DFT results

cubic K2NpSnO6 (space group #225) by r2SCAN+U => energy above hull 20 meV/atom, density 6.23 g/cm³
rhombohedral Ba2MnTiO6 (space group #166) by r2SCAN+U => energy above hull 26 meV/atom, density 6.03 g/cm³
monoclinic barium phosphate (space group #14) by r2SCAN => energy above hull 120 meV/atom, cohesive energy 5.77 eV/atom, density 3.82 g/cm³; vs measured: Ba3(PO4)2 (R-3m): density = 5.25 g/cm³
La2ZnSe4 (space group Fd-3m) by r2SCAN+rVV10 => energy above hull 192 meV/atom, cohesive energy 4.72 eV/atom, density 5.22 g/cm³; vs measured: La2ZnSe4 (phase not stated): density = 5.68 g/cm³ (calculated (crystallographic) density)
rhombohedral MgTi3O6 (space group #148) by r2SCAN+U => energy above hull 79 meV/atom, density 4.03 g/cm³
orthorhombic Co6OF11 (space group #38) by r2SCAN+U => energy above hull 23 meV/atom, density 4.66 g/cm³
orthorhombic CuP4Se3I (space group #64) by r2SCAN+rVV10 => energy above hull 29 meV/atom, cohesive energy 3.22 eV/atom, density 3.95 g/cm³, formation energy with spin-orbit coupling -0.124 eV/atom
SrGa2Te4 (space group Cccm) by r2SCAN+rVV10 => energy above hull 0.0 meV/atom, cohesive energy 3.45 eV/atom, density 5.33 g/cm³, formation energy with spin-orbit coupling -0.869 eV/atom